DFT results

When F on S's site in Ag2Ga2SeS3 (space group C2) (site 4c at 0.25 0.23 0.29, in the growth that favours it most) is calculated with r2SCAN with HSE06 band edges, the energy of formation for net charge +1 with the electron chemical potential at the VBM is 0.11 eV, the energy of formation for net charge 0 with the electron chemical potential at the VBM is 1.99 eV and the energy of formation for net charge -1 with the electron chemical potential at the VBM is 3.23 eV.
When Cl_O in cubic perovskite ZrBaO₃ (at the defect's most favorable μ limit) is calculated with r2SCAN with HSE06 band edges (remark: further charges may be stable), the energy of formation for net charge 0 with the electron chemical potential at the VBM is 3.29 eV.
When Si_C in beta-SiC (at the defect's most favorable μ limit) is calculated with r2SCAN with HSE06 band edges, the energy of formation for net charge +1 with the electron chemical potential at the VBM is 3.12 eV and the energy of formation for net charge 0 with the electron chemical potential at the VBM is 3.71 eV.
We ran r2SCAN with HSE06 band edges on N on Se's site in Ag3PSe4 (space group Pmn21) (site 2a at 0 0.81 0.07, in the growth that favours it most) (remark: further charges may be stable) and found that its energy of formation for net charge -1 with the electron chemical potential at the VBM is 3.06 eV.
When Zn on Ga's site in zinc-blende GaAs (space group F-43m) (in the growth that favours it most) is calculated with r2SCAN with HSE06 band edges, the energy of formation for net charge 0 with the electron chemical potential at the VBM is 0.50 eV and the energy of formation for net charge -1 with the electron chemical potential at the VBM is 0.53 eV.
When N_Ge in Ge₃N₄ (space group P31c, #159) (Wyckoff position 6c at (0.08, 0.51, 0), chemical potentials set by the host's decomposition phases) is calculated with r2SCAN with HSE06 band edges (remark: further charges may be stable), the energy of formation for net charge +1 with the electron chemical potential at the VBM is 6.60 eV, the energy of formation for net charge 0 with the electron chemical potential at the VBM is 7.41 eV and the energy of formation for net charge -1 with the electron chemical potential at the VBM is 9.88 eV.
When K_Ba in PdLa₂BaO₅ (space group P4/mbm, #127) (at the defect's most favorable μ limit) is calculated with r2SCAN with HSE06 band edges (remark: further charges may be stable), the energy of formation for net charge +1 with the electron chemical potential at the VBM is 1.27 eV and the energy of formation for net charge -1 with the electron chemical potential at the VBM is 1.43 eV.
When Hf_Li in HfLiRbS₃ (space group Cmcm, #63) (at the defect's most favorable μ limit) is calculated with r2SCAN with HSE06 band edges, the energy of formation for net charge +3 with the electron chemical potential at the VBM is -4.44 eV and the energy of formation for net charge +1 with the electron chemical potential at the VBM is -0.55 eV.
When interstitial Se in AgCu2NbSe4 (space group P-42m) (in the growth that favours it most) is calculated with r2SCAN+rVV10 with HSE06 band edges, the energy of formation for net charge +2 with the electron chemical potential at the VBM is 1.68 eV, the energy of formation for net charge +1 with the electron chemical potential at the VBM is 1.22 eV, the energy of formation for net charge 0 with the electron chemical potential at the VBM is 1.58 eV, the energy of formation for net charge -1 with the electron chemical potential at the VBM is 3.54 eV and the energy of formation for net charge -2 with the electron chemical potential at the VBM is 6.10 eV.
We ran r2SCAN with HSE06 band edges on C_O in CdAg₂O₄ (space group I4₁/a, #88) (atomic chemical potentials pinned by the products of host decomposition) and found that its energy of formation for net charge +2 with the electron chemical potential at the VBM is 7.16 eV, its energy of formation for net charge +1 with the electron chemical potential at the VBM is 6.35 eV, its energy of formation for net charge 0 with the electron chemical potential at the VBM is 8.08 eV, its energy of formation for net charge -1 with the electron chemical potential at the VBM is 10.00 eV and its energy of formation for net charge -2 with the electron chemical potential at the VBM is 12.71 eV.
When Cr_Mo in α-MoO₃ (space group Pnma, #62) (atomic chemical potentials pinned by the products of host decomposition) is calculated with r2SCAN+rVV10 with HSE06 band edges, the energy of formation for net charge +2 with the electron chemical potential at the VBM is 0.21 eV, the energy of formation for net charge +1 with the electron chemical potential at the VBM is 0.98 eV, the energy of formation for net charge 0 with the electron chemical potential at the VBM is 1.44 eV, the energy of formation for net charge -1 with the electron chemical potential at the VBM is 3.81 eV and the energy of formation for net charge -2 with the electron chemical potential at the VBM is 7.26 eV.
When Li_Mg in Be₂MgS₃ (space group Cc, #9) (at the defect's most favorable μ limit) is calculated with r2SCAN with HSE06 band edges, the energy of formation for net charge +1 with the electron chemical potential at the VBM is 0.56 eV, the energy of formation for net charge 0 with the electron chemical potential at the VBM is 0.86 eV and the energy of formation for net charge -1 with the electron chemical potential at the VBM is 1.84 eV.
When Vac_Si in AlAgSiSe₄ (space group I-4, #82) (at the defect's most favorable μ limit) is calculated with r2SCAN+rVV10 with HSE06 band edges (remark: further charges may be stable), the energy of formation for net charge +3 with the electron chemical potential at the VBM is 1.78 eV, the energy of formation for net charge +2 with the electron chemical potential at the VBM is 1.04 eV, the energy of formation for net charge +1 with the electron chemical potential at the VBM is 1.78 eV, the energy of formation for net charge 0 with the electron chemical potential at the VBM is 2.54 eV, the energy of formation for net charge -1 with the electron chemical potential at the VBM is 3.76 eV and the energy of formation for net charge -2 with the electron chemical potential at the VBM is 5.50 eV.
When As on Se's site in rock-salt BaSe (space group Fm-3m) (in the growth that favours it most) is calculated with r2SCAN+rVV10 with HSE06 band edges, the energy of formation for net charge +3 with the electron chemical potential at the VBM is -0.06 eV, the energy of formation for net charge +2 with the electron chemical potential at the VBM is 0.88 eV, the energy of formation for net charge +1 with the electron chemical potential at the VBM is 0.43 eV, the energy of formation for net charge 0 with the electron chemical potential at the VBM is 0.97 eV and the energy of formation for net charge -1 with the electron chemical potential at the VBM is 2.35 eV.
When Sn_In in In₂Zn₃Se₆ (space group R3, #146) (3a site (0, 0, 0.5), most favorable growth conditions for the defect) is calculated with r2SCAN+rVV10 with HSE06 band edges (remark: further charges may be stable), the energy of formation for net charge +1 with the electron chemical potential at the VBM is -0.57 eV and the energy of formation for net charge -1 with the electron chemical potential at the VBM is 2.73 eV.
We ran r2SCAN with HSE06 band edges on N_S in HgAg₂GeS₄ (space group Pc, #7) (2a site (0.61, 0.12, 0.99), most favorable growth conditions for the defect) (remark: further charges may be stable) and found that its energy of formation for net charge +3 with the electron chemical potential at the VBM is 3.46 eV, its energy of formation for net charge +2 with the electron chemical potential at the VBM is 3.18 eV, its energy of formation for net charge +1 with the electron chemical potential at the VBM is 3.47 eV and its energy of formation for net charge -1 with the electron chemical potential at the VBM is 3.91 eV.
When interstitial Mg in normal spinel Mg2TiO4 (space group Fd-3m) (in the growth that favours it most) is calculated with r2SCAN with HSE06 band edges (remark: further charges may be stable), the energy of formation for net charge +2 with the electron chemical potential at the VBM is -4.61 eV, the energy of formation for net charge +1 with the electron chemical potential at the VBM is -1.31 eV and the energy of formation for net charge 0 with the electron chemical potential at the VBM is 4.69 eV.
We ran r2SCAN with HSE06 band edges on Li_Mg in BeMgSe₂ (space group I-42d, #122) (at the defect's most favorable μ limit) (remark: further charges may be stable) and found that its energy of formation for net charge +1 with the electron chemical potential at the VBM is 1.23 eV, its energy of formation for net charge 0 with the electron chemical potential at the VBM is 0.82 eV and its energy of formation for net charge -1 with the electron chemical potential at the VBM is 1.60 eV.
We ran r2SCAN+rVV10 with HSE06 band edges on Sb_Se in Ba₂P₂Se₆ (space group P2₁/c, #14) (4e site, x = 0.33, y = 0.52, z = 0.26, in the growth limit that most favours the defect) and found that its energy of formation for net charge +3 with the electron chemical potential at the VBM is 0.02 eV, its energy of formation for net charge +2 with the electron chemical potential at the VBM is 0.33 eV, its energy of formation for net charge +1 with the electron chemical potential at the VBM is 0.72 eV, its energy of formation for net charge 0 with the electron chemical potential at the VBM is 1.73 eV and its energy of formation for net charge -1 with the electron chemical potential at the VBM is 3.13 eV.
When Cl on S's site in Mg2SeS (space group R-3m) (in the growth that favours it most) is calculated with r2SCAN with HSE06 band edges, the energy of formation for net charge +1 with the electron chemical potential at the VBM is -1.83 eV and the energy of formation for net charge 0 with the electron chemical potential at the VBM is 1.04 eV.
We ran r2SCAN with HSE06 band edges on Pbᵢ in tetragonal PbTeO₃ (at the defect's most favorable μ limit) (remark: further charges may be stable) and found that its energy of formation for net charge -2 with the electron chemical potential at the VBM is 10.32 eV.
When N_S in HgCuAgSiS₄ (space group I-4, #82) (at the defect's most favorable μ limit) is calculated with r2SCAN with HSE06 band edges (remark: further charges may be stable), the energy of formation for net charge +1 with the electron chemical potential at the VBM is 3.38 eV, the energy of formation for net charge 0 with the electron chemical potential at the VBM is 2.98 eV and the energy of formation for net charge -1 with the electron chemical potential at the VBM is 3.56 eV.
When Naᵢ in NaKTe (space group Pnma, #62) (at the defect's most favorable μ limit) is calculated with r2SCAN+rVV10 with HSE06 band edges, the energy of formation for net charge +1 with the electron chemical potential at the VBM is -1.33 eV and the energy of formation for net charge 0 with the electron chemical potential at the VBM is 1.51 eV.
When Vac_La in LaSb₃Te₆ (space group P2₁/m, #11) (at the defect's most favorable μ limit) is calculated with r2SCAN+rVV10 with HSE06 band edges, the energy of formation for net charge +1 with the electron chemical potential at the VBM is 1.44 eV, the energy of formation for net charge 0 with the electron chemical potential at the VBM is 1.23 eV, the energy of formation for net charge -1 with the electron chemical potential at the VBM is 1.24 eV and the energy of formation for net charge -3 with the electron chemical potential at the VBM is 1.58 eV.
We ran r2SCAN with HSE06 band edges on Al_Zn in B3 ZnO (at the defect's most favorable μ limit) (remark: further charges may be stable) and found that its energy of formation for net charge +1 with the electron chemical potential at the VBM is -2.23 eV.
When Li_Mg in MgCN₂ (space group P6₃/mmc, #194) (at the defect's most favorable μ limit) is calculated with r2SCAN with HSE06 band edges (remark: further charges may be stable), the energy of formation for net charge 0 with the electron chemical potential at the VBM is 2.42 eV and the energy of formation for net charge -1 with the electron chemical potential at the VBM is 3.43 eV.
When In_Sn in Sn₅BF₁₃ (space group P2₁/c, #14) (4e site, x = 0.38, y = 0.16, z = 1.0, in the growth limit that most favours the defect) is calculated with r2SCAN+rVV10 with HSE06 band edges, the energy of formation for net charge +1 with the electron chemical potential at the VBM is -0.84 eV, the energy of formation for net charge 0 with the electron chemical potential at the VBM is 1.28 eV and the energy of formation for net charge -1 with the electron chemical potential at the VBM is 3.05 eV.
We ran r2SCAN with HSE06 band edges on Hᵢ in YAB (YAl₃B₄O₁₂) (at the defect's most favorable μ limit) and found that its energy of formation for net charge +1 with the electron chemical potential at the VBM is -1.88 eV and its energy of formation for net charge -1 with the electron chemical potential at the VBM is 6.39 eV.
When Pm_Zn in AlZnAsS (space group R3m, #160) (at the defect's most favorable μ limit) is calculated with r2SCAN with HSE06 band edges (remark: further charges may be stable), the energy of formation for net charge +1 with the electron chemical potential at the VBM is 0.58 eV, the energy of formation for net charge -1 with the electron chemical potential at the VBM is 4.86 eV and the energy of formation for net charge -2 with the electron chemical potential at the VBM is 7.68 eV.
When N vacancy in Ca(SCN)2 (space group C2/c) (in equilibrium with the phases into which the crystal would decompose) is calculated with r2SCAN with HSE06 band edges, the energy of formation for net charge +1 with the electron chemical potential at the VBM is 1.41 eV, the energy of formation for net charge 0 with the electron chemical potential at the VBM is 3.47 eV, the energy of formation for net charge -1 with the electron chemical potential at the VBM is 6.72 eV, the energy of formation for net charge -2 with the electron chemical potential at the VBM is 9.74 eV and the energy of formation for net charge -3 with the electron chemical potential at the VBM is 13.87 eV.
When Ho_Zr in scheelite ZrGeO₄ (at the defect's most favorable μ limit) is calculated with r2SCAN with HSE06 band edges (remark: further charges may be stable), the energy of formation for net charge +1 with the electron chemical potential at the VBM is 2.69 eV, the energy of formation for net charge 0 with the electron chemical potential at the VBM is 2.08 eV and the energy of formation for net charge -1 with the electron chemical potential at the VBM is 2.98 eV.
We ran r2SCAN+rVV10 with HSE06 band edges on Vac_P in GaSr₂SiP (space group P2₁/m, #11) (at the defect's most favorable μ limit) (remark: further charges may be stable) and found that its energy of formation for net charge +2 with the electron chemical potential at the VBM is 0.26 eV, its energy of formation for net charge +1 with the electron chemical potential at the VBM is -0.09 eV and its energy of formation for net charge 0 with the electron chemical potential at the VBM is 0.34 eV.